* monoclinic BiCuO6Te (space group P2/c): r2SCAN meta-GGA electron density-of-states effective mass 5.2 m0, effective density of states for electrons at room temperature 3e+20 per cm³, ΔE to next CB (same spin) 0.02 eV, mh 5.4 m0, hole density-of-states effective mass 4.2 m0, effective density of states in the valence band at room temperature 2.1e+20 per cm³
* amorphous Hf0.9Be0.1O1.9 on 4H-SiC: dielectric-dependent PBE0 (remark: a learned potential made the glass) calculated dielectric film band gap (Eg) 6.09 eV
* triclinic Fr8CmO6 (space group P-1): r2SCAN+rVV10 Cm local moment mCm 5.60 Bohr magnetons
* trigonal N3ScY2 (space group P-3m1): HSE06 + SOC intrinsic electron or hole concentration at 600 K 3.5e+15 per cm³, intrinsic electron or hole concentration at 900 K 1.7e+17 per cm³
* hexagonal BaPtS3 (space group P6_3/mmc): r2SCAN meta-GGA magnitude of CQ(S) 28.1 MHz, position of the highest-frequency peak in the sulfur NQR spectrum 14.1 MHz
* Sr3SnOSe4 (space group Pca21): r2SCAN meta-GGA mass per unit volume 4.89 g/cc, E_hull (compound itself excluded from the hull) 21 meV per atom, crystal binding energy relative to isolated atoms 4.35 eV per atom
* monoclinic Au6HfSc (space group C2/m): r2SCAN meta-GGA 3d-projected electron count per Sc site in the occupied bands 1.9, normalized first moment of the occupied Sc 3d projected density of states about EF -2.83 eV, 5d-projected electron count per Hf site in the occupied bands 3.1, normalized first moment of the occupied Hf 5d projected density of states about EF -3.32 eV, 5d-projected electron count per Au site in the occupied bands 9.6, normalized first moment of the occupied Au 5d projected density of states about EF -4.98 eV
* ScZrB24 (space group R-3m): r2SCAN meta-GGA (remark: metallic, and in good metals electrons carry most of the heat) B/G 1.10, longitudinal elastic wave velocity (vl) 12.6 km s⁻¹, transverse sound velocity 8.05 km s⁻¹, average speed of sound 8.84 km s⁻¹, Debye temperature TD 1328 K, κph,min 4.1 W/m·K
* L10 IrTa, +1.5% uniaxial deformation along [100]: HSE06 hybrid DFT (remark: without LO-TO splitting) top zone-centre optical mode 175 1/cm
* Sc3VO4Cl4 (space group Fmm2): r2SCAN+D3(BJ) maximum local spin moment 1.633 Bohr magnetons
* monoclinic NiSn2Y8 (space group C2/m): r2SCAN meta-GGA total magnetic moment per atom 0.00 Bohr magnetons per atom
* P-4m2 AlInP2(112) [zincblende (110)] on P-4m2 InGaAs2(112) [zincblende (110)]: HSE06 hybrid DFT (remark: not checked against measurements) valence band lineup (AlInP2 measured from InGaAs2) -0.78 eV, conduction band lineup (AlInP2 measured from InGaAs2) 0.81 eV
* monoclinic Ag4MgSb (space group C2/m): r2SCAN meta-GGA average Bader charge of Mg 1.56 e, average Bader charge of Ag -0.31 e, average Bader charge of Sb -0.33 e
* monoclinic PbS8Si2Y2 (space group Cc): r2SCAN meta-GGA average Bader charge of Pb 1.18 e, average Bader charge of Y 2.07 e, average Bader charge of Si 2.72 e, average Bader charge of S -1.35 e
* triclinic C12H44Cl12In2N6O4 (space group P-1): HSE06 hybrid DFT calculated smallest direct gap 5.47 eV, calculated electronic band gap Eg with SOC included 5.46 eV
* tetragonal Ga2Hf2Zr (space group P4/mbm): r2SCAN meta-GGA calculated electronic band gap Eg with SOC included 0.00 eV